Computed values

Q: What does r2SCAN meta-GGA give for I3 Pb1 Tl1 (space group Cmcm) (+1.2% isotropic strain within the (001) plane)?
A: The longest distance from Pb to its first shell of neighbours is 3.266 Å and the strain normal to the (001) plane is -0.914 %.